DFT results

formula & space group & functional & mean electron mass [electron masses] \\
\hline
CrCu2S4 & P-42m & r2SCAN+rVV10 & 2.60 \\
Rb2AsI5 & I4mm & r2SCAN+rVV10 & 0.55 \\